DFT (r2SCAN) run on TaNbCH in #156 finished: −ΔE for reaction with Mg(s) = 0.39 eV per Mg atom, weight gain in the first step of magnesium uptake = 1.7 %
hybrid DFT (HSE06) run on Ag8 Ga1 Zn2, (001)-oriented film, about 12 Å thick (on the ordered crystal's own axes), with Li for the outermost Ag finished: computed E_gap = 0.0 eV
r2SCAN+rVV10 shifted to the HSE06 gap run on Ag1 Cl5 Cs1 Y1 in #15 finished: RI (long-wavelength limit) = 1.72, optical dielectric constant = 2.95, refractive index at 589 nm = 1.75, birefringence Δn at long wavelengths = 0.036, birefringence Δn at 589 nm = 0.040, constringence = 37
DFT (r2SCAN) run on As2 Ge1 Pd8 in #12 finished: average volume per atom = 15 Å3/atom
SG4 run on BaHgGe in P63/mmc, on the lattice of BaHgSn finished: computed E_gap = 0.0 eV
DFT (r2SCAN) run on Ca1 O5 Sn2 in #63 finished: Pugh's ratio B/G = 2.93, v_l = 6.32 km s⁻¹, transverse wave speed c_T = 3.06 km s⁻¹, Debye sound velocity v_D = 3.44 km s⁻¹, Debye temperature = 422 K, κ_L,min = 1.2 W/m·K
DFT (r2SCAN) run on Ag1 Sc1 Sn1 in #186 finished: computed band gap in the presence of spin-orbit coupling = 0.00 eV
r2SCAN+rVV10 run on ZnC6H2O4N2·2H2O in #2 finished: average Zn Bader charge = 1.40 e, average C Bader charge = 0.97 e, average O Bader charge = -1.26 e, average N Bader charge = -1.31 e, average H Bader charge = 0.49 e
r2SCAN+rVV10 run on TaN(100) contact to antimonene monolayer (remark: the sheet didn't stay whole) finished: equilibrium interlayer distance d_eq = 2.771 Å, contact work function = 3.143 eV, vacuum level shift on adding the 2D layer = 0.871 eV
PET-OMAD-S (machine-learned potential) run on Ag1 Au1 Bi4 in #123 finished: lowest optical phonon frequency at Γ (imaginary shown as negative) = 39.35 1/cm
hybrid DFT (HSE06) run on 4H-SiC, (Sc_Si + V_C) complex finished: complex binding energy (Sc_Si^- + V_C^2+ → (Sc_Si–V_C)^+, > 0 is attractive) = 2.52 eV, complex binding energy (Sc_Si^- + V_C^+ → (Sc_Si–V_C)^0, > 0 is attractive) = 2.65 eV, complex binding energy (Sc_Si^- + V_C^0 → (Sc_Si–V_C)^-, > 0 is attractive) = 2.37 eV, complex binding energy (Sc_Si^- + V_C^- → (Sc_Si–V_C)^2-, > 0 is attractive) = 2.39 eV
r2SCAN+D3(BJ)-ATM run on ordered Mg0.5Zn0.5Te in #26, +2.4% biaxial strain in the (100) plane, other dimensions held finished: computed direct band gap = 1.954 eV
r2SCAN with HSE06 band edges run on HP-clinoenstatite MgSiO3, O_i finished: (0/-) CTL above the VBM = 2.88 eV, (0/-) CTL below the CBM = 3.76 eV, (-/2-) CTL above the VBM = 3.00 eV, (-/2-) CTL below the CBM = 3.63 eV
hybrid DFT (HSE06) run on N1 Nd3 Si1 in #221 (remark: doubtful: the cell isn't fully relaxed) finished: magnetization M = 2.1 μ_B/atom
r2SCAN+rVV10 run on I4/mcm AgAuF4(110) on Fm-3m KH(110), fit 2 finished: work of interfacial separation = 1.19 J m⁻², shortest distance across the interface = 1.63 Å, interface dipole = 1.12 eV
DFT (r2SCAN) run on Ni4PdAlAs in P4/mmm finished: real part of the dielectric function at 633 nm = -11, optical dielectric constant (imaginary part, 633 nm) = 25